{"formula": "Mg5O9H8", "sg": "P-3m1, trigonal", "xc": "r2SCAN+U, scaled to measurement", "E_em(Mn²⁺) from r²SCAN+U [eV]": 1.66}
{"formula": "zinc beryllium oxide (ZnBe3O4)", "sg": "I-42m, tetragonal", "xc": "r2SCAN+U, scaled to measurement", "E_em(Mn²⁺) from r²SCAN+U [eV]": 2.27}
{"formula": "Mg3SeS2", "sg": "Cc", "xc": "r2SCAN+U, scaled to measurement", "E_em(Mn²⁺) from r²SCAN+U [eV]": 2.38}
{"formula": "calcium beryllium fluoride (CaBeF4)", "sg": "I41/amd, tetragonal", "xc": "r2SCAN+U, scaled to measurement", "E_em(Mn²⁺) from r²SCAN+U [eV]": 2.62}